Computed values

Ag2B2SeS3 [C2], holes; HSE06 + SOC; maximum PF/τ at 300 K with a Seebeck coefficient of at least 100 μV/K in magnitude 21 ×10¹⁰ W/(m K² s)
Li2UO4 [Pnma], electrons; r2SCAN + SOC (remark: The undoped crystal's own electrons and holes change the coefficient by 10 μV/K or more up to 10¹⁸ per cm³ at 900 K, and the second set's often at heavier doping and lower temperature too. Those values hang on the gap, and on giving electrons and holes the same relaxation time. r2SCAN usually makes a gap too narrow; The electrons are so heavy that they may hop rather than move in bands, which the calculation assumes); maximum power factor divided by relaxation time at 300 K 5.3 ×10¹⁰ W/(m K² s); maximum power factor divided by relaxation time at 600 K 3.1 ×10¹⁰ W/(m K² s); maximum power factor divided by relaxation time at 900 K 2.3 ×10¹⁰ W/(m K² s)
tetradymite (Bi2Te2S) [No. 166], negative charge carriers (e⁻); r2SCAN + SOC (remark: The undoped crystal's own electrons and holes change the coefficient by 10 μV/K or more up to 10¹⁸ per cm³ at 300 K, up to 10¹⁹ at 600 K and up to 10¹⁹ at 900 K, and the second set's often at heavier doping and lower temperature too. Those values hang on the gap, and on giving electrons and holes the same relaxation time. r2SCAN usually makes a gap too narrow. HSE06 gives these bands a gap of 0.18 eV); maximum power factor divided by relaxation time at 300 K 2.6 ×10¹⁰ W/(m K² s); maximum power factor divided by relaxation time at 600 K 8.0 ×10¹⁰ W/(m K² s); maximum power factor divided by relaxation time at 900 K 21 ×10¹⁰ W/(m K² s)
Ga2GeO5 [Cmcm], holes; r2SCAN + SOC; maximum power factor divided by relaxation time at 300 K 16 ×10¹⁰ W/(m K² s); maximum power factor divided by relaxation time at 600 K 37 ×10¹⁰ W/(m K² s); maximum power factor divided by relaxation time at 900 K 47 ×10¹⁰ W/(m K² s)
Al2BiAs [No. 122], negative charge carriers (e⁻); r2SCAN + SOC (remark: The undoped crystal's own electrons and holes change the coefficient by 10 μV/K or more up to 10¹⁸ per cm³ at 900 K, and the second set's often at heavier doping and lower temperature too. Those values hang on the gap, and on giving electrons and holes the same relaxation time. r2SCAN usually makes a gap too narrow. HSE06 gives these bands a gap of 1.08 eV); maximum power factor divided by relaxation time at 300 K 11 ×10¹⁰ W/(m K² s); maximum power factor divided by relaxation time at 600 K 41 ×10¹⁰ W/(m K² s); maximum power factor divided by relaxation time at 900 K 81 ×10¹⁰ W/(m K² s)
BaAuSeF [Cmme], electrons; r2SCAN + SOC; maximum PF/τ at 300 K with a Seebeck coefficient of at least 100 μV/K in magnitude 5.7 ×10¹⁰ W/(m K² s)
cubic titanium disulphide [No. 227], negative charge carriers (e⁻); r2SCAN + SOC (remark: The undoped crystal's own electrons and holes change the coefficient by 10 μV/K or more up to 10¹⁹ per cm³ at 300 K, up to 10²⁰ at 600 K and up to 10²⁰ at 900 K, and the second set's often at heavier doping and lower temperature too. Those values, of which some even have their sign reversed, hang on the gap, and on giving electrons and holes the same relaxation time. r2SCAN usually makes a gap too narrow. HSE06 gives these bands a gap of 0.23 eV); maximum power factor divided by relaxation time at 300 K 4.1 ×10¹⁰ W/(m K² s); maximum power factor divided by relaxation time at 600 K 14 ×10¹⁰ W/(m K² s); maximum power factor divided by relaxation time at 900 K 28 ×10¹⁰ W/(m K² s)
ordered Sn0.5Ge0.5Te [No. 166], p-type conduction; HSE06 + SOC; maximum PF/τ at 300 K with a Seebeck coefficient of at least 100 μV/K in magnitude 17 ×10¹⁰ W/(m K² s)
Al(SO4)F [No. 15], p-type conduction; HSE06 + SOC; maximum power factor divided by relaxation time at 300 K 12 ×10¹⁰ W/(m K² s); maximum power factor divided by relaxation time at 600 K 20 ×10¹⁰ W/(m K² s); maximum power factor divided by relaxation time at 900 K 24 ×10¹⁰ W/(m K² s)
Na4Ti5O12 [No. 12], p-type conduction; r2SCAN + SOC; maximum power factor divided by relaxation time at 300 K 12 ×10¹⁰ W/(m K² s)